Calculated properties

PET-OMAD-S (machine-learned potential) run on Ti-Mo compound Ti₃Mo₅ in Imm2, No. 44 finished: volume of the unit cell = 245.5 Å³, number of formula units Z = 2, volume per atom = 15.34 Å³
GGA-PBE run on Mo-Ru compound MoRu in P6̄m2, No. 187 finished: unit cell volume = 29.54 Å³, number of atoms in the cell = 2
SevenNet-l3i5 (machine-learned potential) run on Mn-Fe-Co-Ni compound Mn₄Fe₈Co₃Ni in I4mm, No. 107 (remark: doubtful: it relaxed to a cell whose proportions differ from the given one's by over 8%) finished: unit cell volume = 356.7 Å³, number of formula units Z = 2
r2SCAN+rVV10 run on lanthanum bismuth oxide (LaBi₃O₉) in P3̄1m, No. 162 finished: volume of the conventional unit cell = 401.2 Å³, number of atoms in the cell = 26, volume per atom = 15.43 Å³
GGA-PBEsol run on Ca₃S₂Te in P3̄m1, No. 164 finished: volume of the conventional unit cell = 150.2 Å³, number of formula units Z = 1
vdW-DF-cx run on lanthanum palladium arsenide (LaPd₂As₂) in I4/mmm, No. 139 finished: volume of the unit cell = 190.9 Å³, number of atoms in the cell = 10
r2SCAN+rVV10 run on titanium tantalum silicide (TiTa₂Si₆) in Cmcm, No. 63 finished: unit cell volume = 524.5 Å³, number of formula units Z = 4
GGA-PBEsol run on Zr-Ti-W compound ZrTi₂W in P4/mmm, No. 123 finished: unit-cell volume = 69.91 Å³, number of formula units Z = 1, volume per atom = 17.48 Å³
r2SCAN meta-GGA run on thorium ruthenium osmium boride (Th₂Ru₃Os₂B₄) in Fmmm, No. 69 finished: volume of the conventional unit cell = 627.0 Å³, number of formula units Z = 4
GGA-PBEsol run on Li-Ba-Al compound Li₄BaAl in R3̄m, No. 166 finished: unit-cell volume (hexagonal axes, 36 atoms) = 904.0 Å³
r2SCAN meta-GGA run on VMo2 in P21/m finished: volume of the conventional unit cell (Z = 2) = 89.21 Å³, volume per atom = 14.87 Å³
r2SCAN+rVV10 run on CsZr4N5 in R-3m finished: unit cell volume (hexagonal axes) = 421.5 Å³, number of atoms in the cell = 30, volume per atom = 14.05 Å³